Computed values

Task: estimate the r2SCAN+rVV10 with HSE06 band edges result for Ca-ended CaZrO3(010) covered by Pb(111).
Answer: electron barrier 2.35 eV

Q: What does r2SCAN+rVV10 give for CoPd2Te6 (space group P-31m, No. 162)?
A: The theoretical band gap with spin-orbit coupling is 0.00 eV.

Task: estimate the r2SCAN+U result for Sc2AlMoO6 (space group R3, No. 146) (T = 600 K).
Answer: frequency below which heat is carried (50%) 85 cm-1 and frequency below which heat is carried (90%) 220 cm-1

Q: What does r2SCAN meta-GGA give for iron antimonate (space group I41md, No. 109)?
A: The largest spin moment on one atom is 4.015 μB.

Q: What does r2SCAN meta-GGA give for Mg2In3VS8 (space group R-3m)?
A: The field gradient Vzz (Mg) is 0.26 ×10²¹ V/m², the field gradient's asymmetry (Mg) is 0.40, the quadrupole coupling size (Mg) is 1.24 MHz, the highest NQR line (Mg) is 0.362 MHz, the field gradient Vzz (In) is -3.08 ×10²¹ V/m² and the field gradient's asymmetry (In) is 0.30.

Q: What does r2SCAN meta-GGA give for SrPd2P2 (space group I4/mmm, No. 139)?
A: The thermal expansion at 300 K (a) is 22.0 ppm/K, the thermal expansion at 300 K (b) is 22.0 ppm/K and the thermal expansion at 300 K (c) is 12.8 ppm/K.

Task: estimate the r2SCAN+rVV10 result for Ca6Ge2NS (space group P21/c).
Answer: resistivity times mean free path along worst axis 83.4 ×10⁻¹⁶ Ω m² and spin polarisation of current -62 %

Q: What does r2SCAN+rVV10 give for LaAsTe(001)/MgTiO3(0001)?
A: The work of separation is 1.02 J/m², the shortest distance across is 2.58 Å and the interface dipole is 1.30 eV.

Q: What does RPA@r2SCAN give for ZnB2GeN4 (space group I-42m, No. 121) (remark: doubtful: it includes the strain energy of another functional's geometry)?
A: The formation energy is -0.44 eV per atom.

Q: What does r2SCAN meta-GGA give for MgZrTi2N (space group P4/mmm, No. 123)?
A: The wavelength (dip in reflectance) is 450 nm and the reflectance (dip in reflectance) is 48 %.

Q: What does r2SCAN+rVV10 give for Se2S (space group C2) (at 600 K)?
A: The median speed (heat carriers along the worst direction) is 1.0 km/s and the median lifetime (heat carriers along the worst direction) is 2.1 ps.

Q: What does r2SCAN+rVV10 with HSE06 band edges give for the Cl_S defect in RbPaS3 (space group Pm-3m, No. 221)?
A: The zero phonon line (hole capture at charge 0) is 1.59 eV, the relaxation energy (hole capture at charge 0) is 0.24 eV, the mean phonon energy (hole capture at charge 0) is 51 meV, the lower bound on the Huang Rhys factor (hole capture at charge 0) is 4.7, the classical barrier to nonradiative capture (hole capture at charge 0) is 1.90 eV and the emission peak if radiative (hole capture at charge 0) is 1.35 eV.

Task: estimate the r2SCAN+DMFT at 600 K with a fixed double counting, paramagnetic result for Mn6Co5Ge (space group Pmmm) (double counting: fixed, bands: r2scan, kelvin: 600).
Answer: paramagnet's gap by DMFT 0.0 eV, paramagnet's largest lasting local moment along one axis by DMFT 3.34 μB and largest instantaneous local moment along one axis by DMFT 3.54 μB

Q: What does PET-MAD-S 1.6 (machine-learned potential) give for Cd4HgS4Se (space group Imm2, No. 44)?
A: The formation energy is -0.70 eV per atom.

Q: What does r2SCAN meta-GGA give for calcium acid pyrophosphate (space group C2/c, No. 15) (T = 600 K)?
A: The median speed (heat carriers) is 3.3 km/s and the median lifetime (heat carriers) is 3.6 ps.

Task: estimate the PET-OMat-S (machine-learned potential) result for Zr2WCr2Mo (space group C2/m).
Answer: volume 16.9 Å³ per atom